First-principles data

LaAcNiO4 (Cmc21); r²SCAN; conventional cell volume: 416.1 Å³; number of atoms in the cell: 28
BaAl2SnO6 (R32); GGA-PBEsol; conventional cell volume (hexagonal axes): 332.4 Å³; number of formula units Z: 3
Tl2ErBiS4 (P2/m); r²SCAN+rVV10; conventional cell volume (8 atoms): 207.9 Å³
F (I4/m); PBEsol+D3(BJ); conventional cell volume (16 atoms): 227.9 Å³
VSe2 (R3m); BEEF-vdW; conventional cell volume (hexagonal axes, 9 atoms): 201.1 Å³
rhombohedral NaN3; r²SCAN; conventional cell volume (hexagonal axes): 170.2 Å³; number of atoms in the cell: 12
B1 LaP; vdW-DF-cx; conventional cell volume: 215.3 Å³; number of formula units Z: 4
AgBr3 (R-3m); r²SCAN; conventional cell volume (hexagonal axes, Z = 3): 376.8 Å³; volume per atom: 31.40 Å³